α-quartz SiO2 (P3221), C on Si's site next to N on O's site by r2SCAN -> lowest energy found at a separation of 3.53 Å relative to the nearest-neighbor pair (charge state -1) 0.62 eV, lowest energy found at a separation of 3.62 Å relative to the nearest-neighbor pair (charge state -1) 0.86 eV
Ge, (S_Ge–Al_Ge) defect complex by r2SCAN -> lowest energy found at a separation of 4.01 Å relative to the nearest-neighbor pair (charge state +1) 0.70 eV, lowest energy found at a separation of 4.71 Å relative to the nearest-neighbor pair (charge state +1) 0.78 eV, lowest energy found at a separation of 5.68 Å relative to the nearest-neighbor pair (charge state +1) 0.82 eV
rhombohedral perovskite LaAlO3, (N_O–N_O) defect complex by r2SCAN -> lowest energy found at a separation of 3.57 Å relative to the nearest-neighbor pair (charge state -2) -0.09 eV, lowest energy found at a separation of 4.03 Å relative to the nearest-neighbor pair (charge state -2) -0.12 eV, lowest energy found at a separation of 4.56 Å relative to the nearest-neighbor pair (charge state -2) -0.06 eV, lowest energy found at a separation of 4.74 Å relative to the nearest-neighbor pair (charge state -2) -0.08 eV, lowest energy found at a separation of 4.93 Å relative to the nearest-neighbor pair (charge state -2) -0.08 eV, lowest energy found at a separation of 5.36 Å relative to the nearest-neighbor pair (charge state -2) -0.07 eV